First-principles data

At the mTASK level, SrCdBiH (P4/nmm, No. 129) shows a CBM effective mass of 0.19 m_0. According to r2SCAN+rVV10+SOC, Pb<sub>7</sub>C<sub>3</sub> (Imm2, No. 44) has a formation enthalpy of 0.98 eV per atom. At the r2SCAN+rVV10 and r2SCAN level, AgInTeS (Cc, No. 9) shows an electron Fröhlich coupling constant of 0.237, a polaronic binding energy of a conduction electron of 6.1 meV, a polaron-renormalized electron effective mass of 0.098 m_0, a hole Fröhlich parameter α<sub>h</sub> of 0.463, a polaronic binding energy of a hole of 12 meV and a mean longitudinal optical phonon energy of 26 meV. Experimentally, KHF2 (I4/mcm) has a refractive index of 1.352 (at 589 nm, middle principal value). At the HSE level, α-KHF<sub>2</sub> shows a high-frequency dielectric constant of 1.84, an optical index n of 1.36, a refractive index anisotropy (Δn) of 0.025, a R (below E<sub>g</sub>) of 0.023 and an electronic contribution to the polarizability of 2.77 Å³ per formula unit.